{"formula": "rhombohedral alite (Ca₃SiO₅)", "xc": "r2SCAN", "E_hull [meV per atom]": 52, "cohesive energy [eV/atom]": 6.04, "theoretical density [g/cm3]": 3.09, "measured": "density 3.139 g/cm³ (hatrurite, 298 K)"}
{"formula": "K3Nd2SmSe6", "sg": "C2/m", "xc": "r²SCAN+rVV10", "remark": "4f levels left out", "E_hull [meV per atom]": 0.0, "theoretical density [g/cm3]": 4.72}
{"formula": "RaPb₂AtF₅", "sg": "P4/nmm", "xc": "r2SCAN", "E_hull [meV per atom]": 0.0, "theoretical density [g/cm3]": 8.16, "formation energy per atom including spin-orbit coupling [eV/atom]": -2.685}
{"formula": "Tl2ZnSnF6", "sg": "R-3", "xc": "r2SCAN", "E_hull [meV per atom]": 71, "cohesive energy [eV/atom]": 3.64, "theoretical density [g/cm3]": 7.03, "formation energy per atom including spin-orbit coupling [eV/atom]": -2.179}
{"formula": "C10H16ClCuN4S2", "sg": "C2/c", "xc": "r²SCAN+rVV10", "E_hull [meV per atom]": 186, "cohesive energy [eV/atom]": 4.40, "theoretical density [g/cm3]": 1.65}
{"formula": "Tl4CrI6", "sg": "Cccm", "xc": "r²SCAN+U+rVV10", "E_hull [meV per atom]": 0.0, "theoretical density [g/cm3]": 6.81, "formation energy per atom including spin-orbit coupling [eV/atom]": -0.623}
{"formula": "C15H5NO9Ru3S", "sg": "P-1", "xc": "r²SCAN+rVV10", "E_hull [meV per atom]": 247, "cohesive energy [eV/atom]": 5.76, "theoretical density [g/cm3]": 2.34}
{"formula": "KIn₂Sn₂Br₇", "sg": "Imm2", "xc": "r²SCAN+rVV10", "E_hull [meV per atom]": 89, "cohesive energy [eV/atom]": 2.89, "theoretical density [g/cm3]": 4.03, "formation energy per atom including spin-orbit coupling [eV/atom]": -0.919}
{"formula": "C₃₈H₃₂O₄Si₄", "sg": "P1̄", "xc": "r²SCAN+rVV10", "E_hull [meV per atom]": 150, "cohesive energy [eV/atom]": 5.34, "theoretical density [g/cm3]": 1.44}
{"formula": "YAgTe₂", "sg": "C2", "xc": "r²SCAN+rVV10", "E_hull [meV per atom]": 60, "cohesive energy [eV/atom]": 4.15, "theoretical density [g/cm3]": 6.48, "formation energy per atom including spin-orbit coupling [eV/atom]": -1.015, "measured": "YAgTe2 (trigonal, CuScS2 type, P3m1): density 6.6 g/cm³ (X-ray)"}
{"formula": "TlAg₂RhCl₈", "sg": "P2/m", "xc": "r²SCAN+rVV10", "E_hull [meV per atom]": 30, "cohesive energy [eV/atom]": 2.92, "theoretical density [g/cm3]": 4.77, "formation energy per atom including spin-orbit coupling [eV/atom]": -0.825}
{"formula": "C₆H₂ClLi₂N₉", "sg": "P1", "xc": "r²SCAN+rVV10", "E_hull [meV per atom]": 42, "cohesive energy [eV/atom]": 5.27, "theoretical density [g/cm3]": 1.98}
{"formula": "K6NiCl8", "sg": "Fm-3m", "xc": "r²SCAN+U+rVV10", "E_hull [meV per atom]": 32, "theoretical density [g/cm3]": 2.09}
{"formula": "BaZnSnS₄", "sg": "Fdd2", "xc": "r²SCAN+rVV10", "E_hull [meV per atom]": 10, "cohesive energy [eV/atom]": 4.06, "theoretical density [g/cm3]": 4.03, "formation energy per atom including spin-orbit coupling [eV/atom]": -1.247, "measured": "density 3.99 g/cm³ (orthorhombic, calculated from X-ray cell)"}
{"formula": "Rb₂LiScBr₆", "sg": "Fm3̄m", "xc": "r²SCAN+rVV10", "E_hull [meV per atom]": 0.0, "cohesive energy [eV/atom]": 3.60, "theoretical density [g/cm3]": 3.90}
{"formula": "Co₂PoO₃Cl₂", "sg": "P2₁/m", "xc": "r²SCAN+U+rVV10", "E_hull [meV per atom]": 12, "theoretical density [g/cm3]": 5.52, "formation energy per atom including spin-orbit coupling [eV/atom]": -1.082}
{"formula": "BiPaS₄", "sg": "C2/m", "xc": "r²SCAN+rVV10", "E_hull [meV per atom]": 37, "cohesive energy [eV/atom]": 4.81, "theoretical density [g/cm3]": 5.77, "formation energy per atom including spin-orbit coupling [eV/atom]": -1.139}
{"formula": "Li4PmHo3Se8", "sg": "R-3m", "xc": "r2SCAN", "E_hull [meV per atom]": 3, "theoretical density [g/cm3]": 5.79}
{"formula": "Nb₂P₄O₁₅", "sg": "P2₁", "xc": "r2SCAN", "E_hull [meV per atom]": 15, "cohesive energy [eV/atom]": 5.79, "theoretical density [g/cm3]": 3.09}
{"formula": "RbZnInBr₄", "sg": "P2₁/m", "xc": "r²SCAN+rVV10", "E_hull [meV per atom]": 9, "cohesive energy [eV/atom]": 2.82, "theoretical density [g/cm3]": 4.25}
{"formula": "Li₄CuV₅O₁₅Cl", "sg": "P4", "xc": "r²SCAN+U", "E_hull [meV per atom]": 64, "theoretical density [g/cm3]": 2.82}
{"formula": "Cs₃B₃Se₁₀", "sg": "P1̄", "xc": "r²SCAN+rVV10", "E_hull [meV per atom]": 0.0, "cohesive energy [eV/atom]": 3.68, "theoretical density [g/cm3]": 4.45}
{"formula": "cotunnite (PbCl2)", "sg": "Pnma", "xc": "r²SCAN+rVV10", "E_hull [meV per atom]": 0.0, "cohesive energy [eV/atom]": 3.37, "theoretical density [g/cm3]": 5.97, "formation energy per atom including spin-orbit coupling [eV/atom]": -1.356, "measured": "cohesive energy 797.8 kJ/mol, or 2.756 eV per atom (298 K), density 5.885 g/cm³ (298 K), formation enthalpy -359.6 kJ/mol (PbCl2 structure)"}
{"formula": "RbYPuBr₆", "sg": "P3̄1c", "xc": "r²SCAN+U", "E_hull [meV per atom]": 0.0, "theoretical density [g/cm3]": 4.09}
{"formula": "Tl₃Mn₂PaS₆", "sg": "C2/m", "xc": "r2SCAN", "E_hull [meV per atom]": 0.0, "cohesive energy [eV/atom]": 4.16, "theoretical density [g/cm3]": 6.66, "formation energy per atom including spin-orbit coupling [eV/atom]": -1.063}
{"formula": "Li₂DyErS₄", "sg": "P2/m", "xc": "r2SCAN", "remark": "4f levels left out", "E_hull [meV per atom]": 0.0, "theoretical density [g/cm3]": 4.87}
{"formula": "C₃₂H₂₆CuN₈O₁₀", "sg": "P1̄", "xc": "r²SCAN+rVV10", "E_hull [meV per atom]": 222, "cohesive energy [eV/atom]": 5.18, "theoretical density [g/cm3]": 1.64}
{"formula": "CdVO₃Cl", "sg": "Pnma", "xc": "r2SCAN", "E_hull [meV per atom]": 4, "cohesive energy [eV/atom]": 4.66, "theoretical density [g/cm3]": 4.14}
{"formula": "Na5AtBr4", "sg": "C2/m", "xc": "r²SCAN+rVV10", "E_hull [meV per atom]": 17, "theoretical density [g/cm3]": 3.86, "formation energy per atom including spin-orbit coupling [eV/atom]": -1.648}
{"formula": "stannite Cu2ZnSiTe4", "sg": "I-42m", "xc": "r²SCAN+rVV10", "E_hull [meV per atom]": 11, "cohesive energy [eV/atom]": 3.30, "theoretical density [g/cm3]": 5.80, "formation energy per atom including spin-orbit coupling [eV/atom]": -0.197, "measured": "density 5.77 g/cm³ (stannite, 300 K, X-ray)"}
{"formula": "KLaAg₂Sb₂", "sg": "P3̄m1", "xc": "r²SCAN+rVV10", "E_hull [meV per atom]": 0.0, "cohesive energy [eV/atom]": 3.56, "theoretical density [g/cm3]": 6.12, "formation energy per atom including spin-orbit coupling [eV/atom]": -0.718}
{"formula": "Sr2BiH", "sg": "P4/nmm", "xc": "r²SCAN+rVV10", "E_hull [meV per atom]": 0.0, "cohesive energy [eV/atom]": 3.20, "theoretical density [g/cm3]": 5.76, "formation energy per atom including spin-orbit coupling [eV/atom]": -0.989}